DFT results

| crystal | space group | theory | remark | B/G ratio | longitudinal sound velocity [km s⁻¹] | transverse sound velocity [km s⁻¹] | Debye-averaged speed of sound [km s⁻¹] | Debye temperature [K] | minimum phonon thermal conductivity [W/m-K] |
|---|---|---|---|---|---|---|---|---|---|
| C6H5Cl3Se | P-1 | r2SCAN+rVV10 | - | 2.00 | 3.16 | 1.73 | 1.93 | 242 | 0.65 |
| HfSbSe4 | C2/m | r2SCAN+rVV10 | metallic, and in good metals electrons carry most of the heat | 1.64 | 2.98 | 1.73 | 1.92 | 192 | 0.41 |